{"formula": "RbNiNp₂S₄", "sg": "Cmcm", "xc": "r2SCAN", "closest Ni–S contact distance [angstrom]": 2.28, "closest Np–S contact distance [angstrom]": 2.70, "closest Rb–S contact distance [angstrom]": 3.29}
{"formula": "Ni₈As₂P", "sg": "Immm", "xc": "r2SCAN", "principal component of the electric field gradient at the arsenic site [×10²¹ V/m²]": 2.87, "EFG asymmetry parameter η at the As site": 0.24, "absolute value of the nuclear quadrupole coupling constant of arsenic [MHz]": 21.6, "highest nuclear quadrupole resonance frequency of arsenic [MHz]": 10.9, "principal component of the electric field gradient at the phosphorus site [×10²¹ V/m²]": 3.87, "EFG asymmetry parameter η at the P site": 0.25}
{"formula": "Cu₂ZnTiS₄", "sg": "I-42m", "xc": "r2SCAN shifted to the HSE06 gap", "ordinary index no at 589 nm (E ⊥ c)": 3.45, "refractive index nc at 589 nm": 3.94}
{"formula": "K2PaF6", "sg": "P-62m", "xc": "r2SCAN", "energy above the convex hull [meV atom⁻¹]": 0.0, "atomization energy per atom [eV per atom]": 5.21, "crystal density [g/cm^3]": 5.03, "heat of formation with spin-orbit effects included [eV per atom]": -3.724}
{"formula": "AuSn₄Sb₂", "sg": "C2/m", "xc": "r2SCAN+rVV10", "ε2^inter(0.5 eV)": 47, "ε2^inter(0.75 eV)": 37, "ε2^inter(1 eV)": 41, "ε2^inter(1.25 eV)": 35, "ε2^inter(1.5 eV)": 32, "ε2^inter(2 eV)": 24}
{"formula": "LuGaTeO₆", "sg": "P312", "xc": "r2SCAN shifted to the HSE06 gap", "ordinary index no at 589 nm (E ⊥ c)": 1.92, "refractive index nc at 589 nm": 1.88}
{"formula": "RaGdMn2O5", "sg": "P4/mmm", "xc": "r2SCAN+U", "volume-normalised absorption cross-section of a small spherical particle in water over 400–700 nm [μm²/μm³]": 2.4, "volume-normalised absorption cross-section of a small spherical particle in water over 700–1350 nm [μm²/μm³]": 18}
{"formula": "La₅InTe₄", "sg": "I4/m", "xc": "r2SCAN+rVV10", "net magnetic moment μ [μ_B/atom]": 0.00}